First-principles data

Formula; Symmetry; Method; E above hull [meV per atom]; E_coh [eV per atom]; DOS at EF [per eV per atom]; Unrenormalized Sommerfeld coefficient γ0 [mJ/(mol K²)]; D_calc [g cm⁻³]
TiNb₄Mo; P-3m1, trigonal; DFT-r2SCAN; 48; 6.01; 1.30; 18.30; 8.24